Calculated properties

HfW2O5 in Cmcm by r2SCAN+U → largest atomic moment 1.44 μB, magnetisation 0.00 T, lead of parallel spins over the best other order -55 meV per magnetic atom